Simulation summary

[PET-OMat-S (machine-learned potential)] Hg₃Sb (space group No. 221): unit-cell volume (4 atoms) = 102.7 Å³, volume per atom = 25.68 Å³